First-principles data

| formula | symmetry | case | functional | remark | result |
|---|---|---|---|---|---|
| (01-12)-oriented Pa₄Y₃CeC₈ surface | R-3m, #166 | - | r2SCAN | - | E_surf 1.11 J/m2 |
| Cu2CdPbSTe3 | Cm | - | r2SCAN | - | enthalpy of formation -0.28 eV atom⁻¹ |
| AgPd₃Ti₂ | P4/mmm, #123 | - | r2SCAN | - | Re ε_r at 633 nm wavelength -0.12; imaginary permittivity ε″ at 633 nm 14 |
| L12 Al₃Zr | Pm-3m, #221 | - | revTPSS | - | mean density of states in a window of roughly ±0.2 eV centred on E_F 0.460 states/eV per atom; average Fermi velocity 7.141 10⁵ m/s |
| (11-20)-oriented BiLi₂RbCl₆ surface | R-3, #148 | 13.1 Å thick film | BLYP+D3(BJ) | doubtful: it includes the strain energy of another functional's geometry | E_surf 0.37 J/m2 |
| Ag2AuGe | C2/c | - | r2SCAN | - | Re ε_r at 633 nm wavelength -17; imaginary permittivity ε″ at 633 nm 16 |
| Rh₂NiMgN | P4/mmm, #123 | - | r2SCAN | - | magnetization 0.057 T; spin polarization at the Fermi level 16 % |
| Nb₂TiBi₂PbSrO₁₂ | I4mm, #107 | - | r2SCAN | - | hole effective mass in the ab plane 0.68 m_0 |
| CoCrHf | Amm2, #38 | Fe-on-Co substitution (Fe_Co) (next to 2 Co, 4 Cr and 6 Hf), 1 in every 12 substituted | r²SCAN-L | - | mean density of states in a window of roughly ±0.4 eV centred on E_F 1.096 states/eV per atom |
| Nb3CP | Cmcm | - | r2SCAN | - | enthalpy of formation -0.83 eV atom⁻¹ |
| VAlB | Cmcm | - | r2SCAN | - | mean interband ε″ (800–2500 nm) 12 |
| PbGeO₄ | I4₁/a, #88 | - | r²SCAN+rVV10 | - | net magnetization 0.00 μB per atom |